Q: What does r2SCAN+rVV10 give for Rb2SnTeS2 (C2/m)?
A: The cell volume (Z = 4) is 848.9 Å³ and the volume per atom is 35.37 Å³.